## Ca2LaZn9 (R-3m)
DFT-r2SCAN results
remark: metallic, and in good metals electrons carry most of the heat
Pugh's ratio B/G: 1.83
longitudinal sound velocity: 4.35 km s⁻¹
transverse speed of sound: 2.45 km s⁻¹
average acoustic velocity: 2.72 km s⁻¹
Debye temperature θD: 306 K
minimum lattice thermal conductivity κ_min: 0.73 W/m-K

## LaMgRuIn3 (Pmma)
DFT-r2SCAN results
magnitude of the Mg quadrupole coupling constant: 13.6 MHz
position of the highest-frequency peak in the magnesium NQR spectrum: 4.03 MHz
Vzz(Ru): 11.5 ×10²¹ V/m²
EFG asymmetry parameter η at the Ru site: 0.12
magnitude of the Ru quadrupole coupling constant: 128 MHz
position of the highest-frequency peak in the ruthenium NQR spectrum: 38.2 MHz

## RhTaO4 (Cmmm)
DFT-r2SCAN results
B0: 254 GPa

## TiAt2Br (Amm2)
r2SCAN+rVV10 results
formation energy relative to the convex hull: 23 meV atom⁻¹
theoretical density: 6.39 g/cm^3
formation energy with SOC: -0.834 eV atom⁻¹

## Cu4TiSe4 (I-42m)
DFT-r2SCAN results
remark: signs depend on the cell's orientation
piezoelectric coefficient d14: 4.0 pC/N
piezoelectric coefficient d36: 0.5 pC/N

## Cu2BeSiS3Se (Cm)
DFT-PBEsol results
softest optical mode frequency at q = 0 (negative if unstable): 98.74 cm-1

## ordered AlSb0.75As0.25 (P-43m), H interstitial, in the growth regime where the defect forms most readily
r2SCAN+rVV10 with HSE06 band edges results
formation energy in the +1 charge state with the Fermi level at the valence band maximum: 1.35 eV
formation energy in the -1 charge state with the Fermi level at the valence band maximum: 2.46 eV

## Sr2Sb2O2Se3 (C2/m), Li on Sr's site, in the growth that favours it most
r2SCAN with HSE06 band edges results
remark: By its imaginary polar vibration the perfect crystal would distort at 0 K, and these numbers are for the undistorted form
formation energy in the 0 charge state with the Fermi level at the valence band maximum: 0.41 eV
formation energy in the -1 charge state with the Fermi level at the valence band maximum: 0.41 eV

## HfNiAs2 (P4/nmm)
DFT-r2SCAN results
shortest Ni–As bond length: 2.37 Å
minimum As–As interatomic distance: 2.68 Å
shortest Hf–As bond length: 2.83 Å

## Cu2MoS4 (P-42m)
r2SCAN+rVV10 results
splitting of the top two valence bands: 0.00 eV

## NiCu3 (I4/mmm)
BLYP results
calculated band gap: 0.00 eV
measured: Cu0.75Ni0.25 (alloy, Fm-3m): band gap 0 eV (metallic, no gap)

## Co3Ga (I4/mmm)
DFT-r2SCAN results
ρλ figure of merit along the worst transport axis: 10.1 ×10⁻¹⁶ Ω m²
charge-current spin polarization Pj: 80 %

## Sc6Ir5In (Immm)
DFT-r2SCAN results
mean Sc Bader volume: 9.9 Å^3
mean Ir Bader volume: 25.5 Å^3
mean In Bader volume: 21.6 Å^3

## VH2(110) on top of MgTe2(110)
r2SCAN+rVV10 with HSE06 band edges results
remark: this method failed a lab check: a barrier's change between two metals on one substrate
Schottky barrier height for electrons: 0.65 eV
Schottky barrier height for holes: 1.09 eV

## Nb3NiMo4 (P4/mmm)
DFT-HSE06 results
softest optical mode frequency at q = 0 (negative if unstable): 61.59 cm-1

## W6AlGe (Pm-3)
DFT-r2SCAN results
plasma frequency: 5.27 eV
rms Fermi velocity ⟨v_F²⟩^(1/2): 5.98 ×10⁵ m/s
ρ·λ: 11.2 ×10⁻¹⁶ Ω m²